First-principles data

MACE-MPA-0+D3(BJ) (machine-learned potential) run on ordered HfS0.5Se1.5 (space group P3m1), +1% biaxial strain in the (0001) plane finished: min. optical phonon freq. at Γ (imag. as negative) = 22.53 cm⁻¹
HSE06@PBE run on ordered In0.5Ga0.25Al0.25N (space group P3m1), point defect Ga_In^{0} (site 2 of 2), 32-atom cell finished: theoretical largest spacing between adjacent energy levels near the Fermi level = 1.795 eV, theoretical E_LUMO − E_HOMO = 1.795 eV
PBEsol+DMFT at 600 K with a fixed double counting, paramagnetic run on KNi2TeS (space group I4mm), double counting: fixed, kelvin: 600 finished: DMFT gap in the paramagnetic phase = 0.0 eV, m*/m_DFT from DMFT = 1.9, DMFT-calculated electronic heat capacity coefficient per f.u. = 28.0 mJ/(mol K²), largest long-lived local moment along one axis in paramagnetic DMFT = 0.3 μ_B, maximum instantaneous local moment along a single axis (DMFT) = 1.04 μ_B
r2SCAN run on SrNi5GeP2 (space group Cmcm) finished: ρ_calc = 6.83 g cm⁻³, formation energy with respect to competing phases = -20 meV/atom, cohesive energy (E_coh) = 4.64 eV atom⁻¹, total DOS at the Fermi energy = 0.51 per eV per atom
HSE06 run on chalcopyrite CuAlS2 (space group I-42d) finished: theoretical E_g (direct) = 3.16 eV [expt.: band gap 3.49 eV (chalcopyrite, 300 K, direct, electroreflectance)]
HSE06 run on PtSnTe (space group Pca21) finished: theoretical energy band gap = 0.17 eV
r2SCAN run on KInI2 (space group P4/mmm) finished: ρ_calc = 4.40 g cm⁻³, cohesive energy (E_coh) = 2.50 eV atom⁻¹
GW (G₀W₀@PBE) run on anatase titanium(IV) oxide, at 2.5 GPa finished: theoretical smallest valence-to-conduction band gap at the same k-point = 3.978 eV [expt.: TiO2 (anatase, I41/amd) at ambient pressure: smallest direct gap 3.5 eV]